r2SCAN predicts that Al5 B1 O9 (Cmc21, #36) has a unit cell volume (Z = 4) of 655.2 Å³. r2SCAN gives FeAlGe2 (R-3m) a cell volume V (hexagonal axes) of 810.7 Å³ and a number of formula units Z of 12. PBEsol gives Cd2GeSe4 (P1) (remark: doubtful: it relaxed to a cell whose proportions differ from the given one's by over 8%) a conventional cell volume of 378.1 Å³ and a number of formula units Z of 2. r2SCAN gives Al3 Ge1 Nb1 O14 Si1 Sr3 (P3, #143) a unit cell volume (23 atoms) of 298.9 Å³. r2SCAN predicts that Mn5 Sn7 (I4mm, #107) has a unit cell volume (24 atoms) of 509.8 Å³. PET-OMat-S (machine-learned potential) gives Co1 Cr1 O4 (Pnma, #62) a cell volume (Z = 4) of 315.7 Å³ and a volume per atom of 13.15 Å³. r2SCAN gives Bi1 Na1 O2 (C2/c, #15) a conventional cell volume of 247.4 Å³ and a number of atoms in the cell of 16. r2SCAN+D3(BJ)-ATM predicts that Ca2 La1 O6 Ta1 (C2/m, #12) has a cell volume V of 283.8 Å³ and a number of atoms in the cell of 20. PBEsol+SOC predicts that Al1 H6 La1 (Fm-3m, #225) has a conventional cell volume (Z = 4) of 506.7 Å³ and a volume per atom of 15.84 Å³. PBEsol predicts that corundum-type Ti2O3 (R-3c) has a volume of the unit cell (hexagonal axes, Z = 6) of 304.3 Å³ and a volume per atom of 10.14 Å³. PBEsol gives Cu2 Ge1 Mg1 S3 Se1 (Cm, #8) a cell volume V of 317.3 Å³ and a number of formula units Z of 2. vdW-DF-cx gives calcite-type InBO3 (R-3c) a unit cell volume (hexagonal axes) of 316.2 Å³ and a number of formula units Z of 6.